Computed values

Within r²SCAN+rVV10 with HSE06 band edges, monoclinic scandium disilicate (110) covered by tetragonal AgLaOS(001) is found to have a valence offset (film less substrate) of 3.47 eV and a conduction offset (film less substrate) of -0.522 eV.